Calculated properties

r²SCAN+rVV10 predicts that C6H4MoN6O8Zn2 in I-42m, No. 121 has a unit-cell volume (Z = 4) of 1724 Å³.
r2SCAN meta-GGA gives matlockite-type BaFCl in P4/nmm, No. 129 a unit-cell volume of 139.9 Å³ and a number of formula units Z of 2.
DFT-LDA predicts that pyrite-type ZnSe2 in Pa-3 has a unit-cell volume (Z = 4) of 235.2 Å³.
HSE06 hybrid DFT predicts that Pb2Sn2SeTe3 in R3m, No. 160 has a unit-cell volume (hexagonal axes) of 771.3 Å³ and a number of atoms in the cell of 24.
MACE-MPA-0 (machine-learned potential) gives Sr2CN2BrI in Cm, No. 8 a unit-cell volume of 363.4 Å³ and a number of formula units Z of 2.
r2SCAN meta-GGA predicts that NiAs-type ZrTe in P63/mmc has a unit-cell volume of 96.47 Å³, a number of atoms in the cell of 4 and a volume per atom of 24.12 Å³.
SG4 gives palladium platinum nickel silicide (PdPtNiSi3) in R3m, No. 160 a unit-cell volume (hexagonal axes) of 261.7 Å³ and a number of formula units Z of 3.
r2SCAN meta-GGA gives vanadium tungsten aluminum carbide (V3WAl2C2) in P3m1, No. 156 a unit-cell volume (Z = 1) of 97.56 Å³.
r²SCAN+rVV10 predicts that RbSiF5 in P2_12_12_1, No. 19 has a unit-cell volume of 392.8 Å³, a number of atoms in the cell of 28 and a volume per atom of 14.03 Å³.
GGA-PBEsol predicts that yttrium silver sulfide (YAgS2) in P3m1, No. 156 has a unit-cell volume of 89.17 Å³ and a number of atoms in the cell of 4.
r2SCAN meta-GGA gives LaTh6Au3 in P63mc a unit-cell volume (20 atoms) of 597.6 Å³ and a volume per atom of 29.88 Å³.
MACE-MPA-0+D3(BJ) (machine-learned potential) gives calcium strontium iodide (Ca2SrI6) in P-62m, No. 189 a unit-cell volume of 318.0 Å³ and a number of atoms in the cell of 9.
r2SCAN meta-GGA predicts that CrTeS in F-43m, No. 216 has a unit-cell volume (48 atoms) of 1085 Å³.
LAK predicts that PtCu3 intermetallic in Pm-3m, No. 221 has a unit-cell volume (4 atoms) of 52.68 Å³.
GGA-PBEsol gives beryllium cadmium mercury telluride (BeCd2Hg3Te6) in P3m1, No. 156 a unit-cell volume (12 atoms) of 387.5 Å³ and a volume per atom of 32.29 Å³.
r2SCAN meta-GGA predicts that lanthanum lutetium scandium oxide (La2LuScO6) in P-6m2, No. 187 has a unit-cell volume of 156.1 Å³ and a number of formula units Z of 1.
r²SCAN+rVV10 gives Sn17BSe35F in Cm, No. 8 a unit-cell volume (108 atoms) of 2824 Å³.
r2SCAN meta-GGA predicts that LaGaO3 in P21/m has a unit-cell volume (10 atoms) of 146.9 Å³.
r2SCAN meta-GGA predicts that ZrRhZn4 intermetallic in F-43m, No. 216 has a unit-cell volume of 351.6 Å³ and a number of formula units Z of 4.
PET-OMAD-S (machine-learned potential) gives scandium gallium aluminum nitride (Sc2GaAl3N6) in C2/m, No. 12 a unit-cell volume of 227.1 Å³, a number of formula units Z of 2 and a volume per atom of 9.464 Å³.
r²SCAN+rVV10 predicts that GaBF4 in Pbcn has a unit-cell volume of 329.5 Å³ and a number of atoms in the cell of 24.
r2SCAN meta-GGA predicts that Zr4Cu4AlGa3 intermetallic in P-43m, No. 215 has a unit-cell volume of 212.8 Å³, a number of formula units Z of 1 and a volume per atom of 17.73 Å³.
rev-vdW-DF2 gives tin oxide (SnO2) in P-3m1, No. 164 a unit-cell volume (3 atoms) of 40.84 Å³.
HSE06+D3 gives double perovskite Ba2EuSbO6 a unit-cell volume (Z = 4) of 595.6 Å³.